NaLi2Sb (Fm-3m), evaluated at temperature T = 300 K / DFT-r2SCAN / cubic anharmonic force as a percentage of the harmonic force at classical thermal displacements 21 / four-phonon percentage of the total scattering rate of heat-carrying phonons 32 / percentage of κ_lat carried by phonon coherences 4
GaAlS3 (Cc), evaluated at temperature T = 300 K / DFT-r2SCAN / cubic anharmonic force as a percentage of the harmonic force at classical thermal displacements 17 / four-phonon percentage of the total scattering rate of heat-carrying phonons 11 / percentage of κ_lat carried by phonon coherences 1
UVO5 (Pbcm), at 600 K / r2SCAN+U / cubic anharmonic force as a percentage of the harmonic force at classical thermal displacements 20 / four-phonon percentage of the total scattering rate of heat-carrying phonons 14 / percentage of κ_lat carried by phonon coherences 23
Ba4InSbO8 (Cmmm), evaluated at temperature T = 300 K / DFT-r2SCAN / cubic anharmonic force as a percentage of the harmonic force at classical thermal displacements 16 / four-phonon percentage of the total scattering rate of heat-carrying phonons 14 / percentage of κ_lat carried by phonon coherences 8